Calculations on TaMo3Ni2 in No. 42 with DFT-PBEsol yield a lowest Γ-point phonon frequency excluding acoustic modes (imaginary reported as negative) of 109.1 cm-1. With DFT (r2SCAN), we obtain for the (110) facet of ordered Ta0.375Nb0.625 in No. 123 (6.9 Å film) an average nearest-neighbour interatomic distance of 2.782 Å, a film thickness t from the outermost nuclear positions of 4.641 Å and a minimum interatomic distance of 2.733 Å. With r2SCAN+U, we obtain for Bi2CoMnO6 in C2/c a Bi root mean square displacement (1D RMSD) at 298 K of 0.078 Å, a Co root mean square displacement (1D RMSD) at 298 K of 0.071 Å, a Mn root mean square displacement (1D RMSD) at 298 K of 0.059 Å and an O root mean square displacement (1D RMSD) at 298 K of 0.087 Å. Calculations on matlockite-type SmOCl with DFT (r2SCAN) yield a phonon frequency ω of the mode with the highest Raman intensity of 501 cm-1 and an isotropic average of the electronic dielectric tensor of 4.06. With r2SCAN+rVV10, we obtain for P63/mmc Ti2InN(0001) on P63/mmc Al5C3N(0001) a minimum atom–atom distance between film and substrate of 2.51 Å and an interface dipole of 2.07 eV. Calculations on lanthanum lutetium oxide (100) [Pnma]/Ca3PN(110) [Pm-3m] with r2SCAN+rVV10 yield a work of interfacial separation of 1.01 J/m2, a minimum atom–atom distance between film and substrate of 2.25 Å and an interface dipole of 0.83 eV. Calculations on RbLiLa2S4 in Cmcm with r2SCAN+rVV10 yield a magnitude of C_Q(Li) of 0.056 MHz, a highest NQR transition frequency for Li of 0.028 MHz, an EFG V_zz (La) of 3.31 ×10²¹ V/m², a lanthanum electric field gradient (EFG) asymmetry parameter of 0.43, a magnitude of C_Q(La) of 16.5 MHz and a highest NQR transition frequency for La of 3.46 MHz. With DFT (r2SCAN), we obtain for Y3ZnIn3Ge2 in No. 189 an Im ε_inter at ħω = 0.5 eV of 25, an Im ε_inter at ħω = 0.75 eV of 32, an Im ε_inter at ħω = 1 eV of 42, an Im ε_inter at ħω = 1.25 eV of 49, an Im ε_inter at ħω = 1.5 eV of 36 and an Im ε_inter at ħω = 2 eV of 24. With hybrid DFT (HSE06), we obtain for PbCdUO6 in No. 51 a computed E_g of 1.20 eV. Calculations on hole-type charge carriers in CaZn3(CO3)4 in No. 155 with HSE06 with spin–orbit coupling yield a (PF/τ)_max (300 K) of 10 ×10¹⁰ W/(m K² s), a (PF/τ)_max (600 K) of 21 ×10¹⁰ W/(m K² s) and a (PF/τ)_max (900 K) of 27 ×10¹⁰ W/(m K² s). Calculations on NaBaP in P-62m (at 300 K) with r2SCAN+rVV10 yield an a-axis phonon thermal conductivity κ_ph of 2.0 W m-1 K-1, a lattice thermal conductivity along [010] of 2.0 W m-1 K-1 and a phonon thermal conductivity parallel to c of 2.8 W m-1 K-1. With r2SCAN+rVV10, we obtain for WMoTe3Se in P-6m2 a maximum phonon frequency of 296 cm-1, a mean phonon frequency of 162 cm-1, a Debye temperature Θ_D based on the mean phonon frequency ⟨ω⟩ of 311 K, a maximum phonon gap of 0 cm-1, a phonon zero-point energy E_ZP of 30.2 meV per atom and a mass-specific isochoric heat capacity at 298 K of 0.190 J/(g K).